Q: What does r2SCAN give for Cu4Re6Te3S8 [R-3c]?
A: The total magnetic moment per atom is 0.00 μB/atom.

Q: What does r2SCAN give for Cu2MnGeS4 [Pmn21]?
A: The total magnetic moment per atom is 0.00 μB/atom.

Task: estimate the r2SCAN result for Zn2Co3O8 [P63mc] (remark: the magnetic order is undecided).
Answer: total magnetic moment per atom 0.23 μB/atom

Q: What does r2SCAN+rVV10 give for AgZnInS3 [Cm]?
A: The total magnetic moment per atom is 0.00 μB/atom.

Q: What does r2SCAN+rVV10 give for InSiPS2 [P222]?
A: The total magnetic moment per atom is 0.00 μB/atom.

Task: estimate the r2SCAN+U+rVV10 result for Fe2(TeO3)Cl2 [P21/m].
Answer: total magnetic moment per atom 0.00 μB/atom

Q: What does r2SCAN give for Pd2AsO6 [P42/mnm]?
A: The total magnetic moment per atom is 0.00 μB/atom.

Q: What does r2SCAN+rVV10 give for CsAsSeS5 [P1]?
A: The total magnetic moment per atom is 0.00 μB/atom.

Task: estimate the r2SCAN+U result for Ca2CoHfO6 [P21/c].
Answer: total magnetic moment per atom 0.00 μB/atom

Task: estimate the r2SCAN+U result for alpha-NaVO2 (remark: the magnetic order is undecided).
Answer: total magnetic moment per atom 0.00 μB/atom

Task: estimate the r2SCAN-L result for Er3GaO [Pm-3m].
Answer: total magnetic moment per atom 1.50 μB/atom

Task: estimate the LDA result for MnNi5In4 [P4/mmm].
Answer: total magnetic moment per atom 0.39 μB/atom

Q: What does r2SCAN give for Na4ScPu3S8 [R-3m]?
A: The total magnetic moment per atom is 0.94 μB/atom.

Task: estimate the r2SCAN+U result for YCrO3 [Pnma].
Answer: total magnetic moment per atom 0.00 μB/atom

Task: estimate the r2SCAN result for CsZnTh2SbTe4 [I4/mcm].
Answer: total magnetic moment per atom 0.00 μB/atom

Q: What does r2SCAN+U give for Ba4CoOs2O12 [R-3m]?
A: The total magnetic moment per atom is 0.05 μB/atom.